ordered WSe0.25Te1.75 (P3m1) by rev-vdW-DF2 => cell volume 297.7 Å³, number of atoms in the cell 12
Ga4Al3NP6 (R3m) by PET-MAD-S 1.6 (machine-learned potential) => cell volume (hexagonal axes) 792.3 Å³, number of atoms in the cell 42, volume per atom 18.86 Å³
ZnCu (Fd-3m) by LDA => cell volume (Z = 16) 385.8 Å³
NbRu2Al (P4/mmm) by revPBE => cell volume (Z = 1) 60.11 Å³
VIrSi (F-43m) by PET-OMat-S (machine-learned potential) => cell volume (12 atoms) 190.1 Å³
Cu2Al2HfSnO8 (Imm2) by r2SCAN => cell volume 309.0 Å³, number of atoms in the cell 28
Y2CO (I4_1/amd) by r2SCAN => cell volume 243.8 Å³, number of atoms in the cell 16, volume per atom 15.24 Å³
Li2CoAlS4 (P2/c) by r2SCAN => cell volume 241.4 Å³, number of formula units Z 2, volume per atom 15.09 Å³
Zr (Fm-3m) by r2SCAN => cell volume 93.07 Å³, number of atoms in the cell 4
Be2ZnHgS4 (Pm) by r2SCAN => cell volume (8 atoms) 144.9 Å³
Sc3Cu2Al (P4/mmm) by r2SCAN => cell volume (6 atoms) 106.6 Å³
Sr2ZnNiO5 (P-62m) by r2SCAN+U => cell volume (54 atoms) 719.3 Å³, volume per atom 13.32 Å³